Computed values

Compound	Space group	Method	Result
Ba5Se4Te	Immm	DFT-HSE06	unit cell volume 757.0 Å³; number of atoms in the cell 20; volume per atom 37.85 Å³
Sr2FeRuO6	C2/m	PBE+U	unit-cell volume (Z = 2) 248.0 Å³
TaNb5O15	P1	SevenNet-0+D3(BJ) (machine-learned potential)	unit cell volume 278.0 Å³; number of atoms in the cell 21
KSiHS	P2_1/m	r²SCAN+rVV10	unit cell volume (8 atoms) 168.2 Å³; volume per atom 21.02 Å³
Rb2Li2HfTe4	C2/m	DFT-PBEsol	cell volume V (18 atoms) 546.9 Å³; volume per atom 30.38 Å³
ZnNi3O4	Pm-3m	r²SCAN+U	unit cell volume 74.32 Å³; number of formula units Z 1; volume per atom 9.290 Å³
Nb2RhAl3	P6_3/mmc	DFT-r2SCAN	conventional cell volume (12 atoms) 184.9 Å³
La2FeGaC	P4/mmm	vdW-DF2	unit-cell volume 115.0 Å³; number of atoms in the cell 5
Ta4AlGa	I422	PET-MAD-S 1.6 (machine-learned potential)	unit-cell volume 202.1 Å³; number of formula units Z 2
Cu2ZnIn2Se3S2	Cm	PET-OMAD-S (machine-learned potential)	volume of the unit cell 446.6 Å³; number of atoms in the cell 20
CuSnO2	P4mm	PBE+D3(BJ)	unit-cell volume 61.16 Å³; number of formula units Z 1
Cu6GaSn	Pmm2	PET-OMAD-S (machine-learned potential)	conventional cell volume (8 atoms) 103.3 Å³
TaGa	Cmcm	BEEF-vdW	cell volume (Z = 4) 132.8 Å³; volume per atom 16.60 Å³
Mg2Y3In	P-3m1	r²SCAN-L	cell volume 159.8 Å³; number of atoms in the cell 6
TaMo2MnRu2	I4/mmm	MACE-MPA-0 (machine-learned potential)	unit cell volume (24 atoms) 353.5 Å³; volume per atom 14.73 Å³
CsZr3N4	R-3m	r²SCAN+rVV10	volume of the unit cell (hexagonal axes, 24 atoms) 349.9 Å³